First-principles data

r2SCAN meta-GGA predicts that Pr7Pt3 (space group #186) has a cell volume (Z = 2) of 593.2 Å³ and a volume per atom of 29.66 Å³.
r²SCAN+U predicts that ZrMo2O8 (space group P-3m1) has a cell volume V of 185.0 Å³ and a number of formula units Z of 1.
r2SCAN meta-GGA gives Sc2InCu3O6 (space group #12) a cell volume of 313.5 Å³ and a number of atoms in the cell of 24.
r2SCAN meta-GGA predicts that FeTe (space group P63/mmc) has a unit-cell volume (4 atoms) of 79.88 Å³.
r2SCAN meta-GGA gives PdTe2 (palladium ditelluride) (space group #164) a volume of the unit cell of 75.34 Å³ and a number of formula units Z of 1.
r²SCAN+rVV10 gives LaCuSiTe4 (space group #13) a volume of the unit cell of 874.7 Å³, a number of formula units Z of 4 and a volume per atom of 31.24 Å³.
r2SCAN meta-GGA gives BaVNiP2 (space group #119) a unit cell volume of 194.8 Å³ and a number of atoms in the cell of 10.
r²SCAN0 predicts that Nb5Ga3 (space group I4/mcm) has a cell volume V of 531.8 Å³ and a number of formula units Z of 4.
r²SCAN+rVV10 predicts that CsRuBr6 (space group #166) has a cell volume V (hexagonal axes) of 772.6 Å³, a number of formula units Z of 3 and a volume per atom of 32.19 Å³.
r2SCAN meta-GGA predicts that RhGe (space group Pnma) has a volume of the conventional unit cell of 120.9 Å³ and a number of atoms in the cell of 8.
HSE06 hybrid DFT predicts that Sc2Se2Te (space group Immm) has a volume of the conventional unit cell of 269.8 Å³ and a number of atoms in the cell of 10.
DFT (PBEsol) gives BAs (space group P63/mmc) a cell volume V of 48.71 Å³ and a number of formula units Z of 2.